MnRuSi2Y (space group I-4m2, No. 119) / r2SCAN meta-GGA / mean Bader basin volume (Y) 14.8 Å³ / mean Bader basin volume (Mn) 12.5 Å³ / mean Bader basin volume (Ru) 19.9 Å³ / mean Bader basin volume (Si) 17.1 Å³